First-principles data

crystal; space group; method; result
CsNaHgF6; P3m1, trigonal; PET-MAD-S 1.6 (machine-learned potential); "volume of the unit cell 171.2 Å³; number of formula units Z 1; volume per atom 19.02 Å³"
monoclinic ZrO2; P2_1/c, monoclinic; vdW-DF3-opt2; "cell volume V 141.1 Å³; number of atoms in the cell 12"
HfTiO4; Pmn2_1, orthorhombic; SevenNet-0 (machine-learned potential); "cell volume V 228.9 Å³; number of atoms in the cell 12"
Al3Fe; Pm-3m, cubic; PET-OMAD-S (machine-learned potential); "cell volume V 53.35 Å³; number of atoms in the cell 4"
Rb2Hg2TeSe; C2/m, monoclinic; optPBE-vdW; "volume of the conventional unit cell 1050 Å³; number of atoms in the cell 24; volume per atom 43.77 Å³"
TiSe2; P-3m1; PBE; "cell volume V (3 atoms) 73.05 Å³; volume per atom 24.35 Å³"
Sr5Ru3; Pmmm; r²SCAN; unit cell volume (Z = 1) 275.5 Å³
alpha-Sc; -; r²SCAN; "volume of the conventional unit cell (2 atoms) 49.75 Å³; volume per atom 24.87 Å³"
SiGe4C; P3m1, trigonal; HSE06; "volume of the conventional unit cell 112.1 Å³; number of atoms in the cell 6"
CoMg3Zn5; P-62m; r²SCAN; conventional cell volume (9 atoms) 138.4 Å³
β-cristobalite SiO2; I-42d, tetragonal; PET-OMat-S (machine-learned potential); "unit cell volume 187.0 Å³; number of atoms in the cell 12"
GeSi5; P-3m1, trigonal; r²SCAN; "unit cell volume 246.3 Å³; number of formula units Z 2"
PdAuSn8; C222, orthorhombic; LAK; "unit cell volume 542.7 Å³; number of formula units Z 2"
La3Au3AsP2H3; R3; PET-OMat-S+D3(BJ) (machine-learned potential); "cell volume V (hexagonal axes) 629.4 Å³; number of formula units Z 3"
Ti4NbMo3C4; R3m, rhombohedral; PET-MAD-S 1.6 (machine-learned potential); "volume of the unit cell (hexagonal axes) 461.4 Å³; number of atoms in the cell 36"
CuMn2BiSe4; Cm, monoclinic; MACE-MPA-0+D3(BJ) (machine-learned potential); cell volume (16 atoms) 389.9 Å³
W8Mo5Te26; Ama2, orthorhombic; r²SCAN+rVV10; "conventional cell volume 4207 Å³; number of formula units Z 4"
NaYOsH6; F-43m, cubic; PBEsol; cell volume V (36 atoms) 339.2 Å³
AgAl3; Pmmn; r²SCAN; "conventional cell volume 129.2 Å³; number of formula units Z 2"
SrBaAgBi; F-43m, cubic; PET-OMAD-S (machine-learned potential); "unit cell volume 535.5 Å³; number of atoms in the cell 16"
Hf3Co2Si3; Cmcm, orthorhombic; r²SCAN; unit cell volume (32 atoms) 480.3 Å³
Mg3Zn2STe4; R3m, rhombohedral; PET-OMAD-S (machine-learned potential); "volume of the unit cell (hexagonal axes) 871.1 Å³; number of atoms in the cell 30"
InCuAl2O4; P-6m2, hexagonal; SevenNet-l3i5 (machine-learned potential); "volume of the conventional unit cell 90.42 Å³; number of atoms in the cell 8; volume per atom 11.30 Å³"
Rb3NaLiI5; Imm2; LDA; "cell volume V 725.6 Å³; number of formula units Z 2"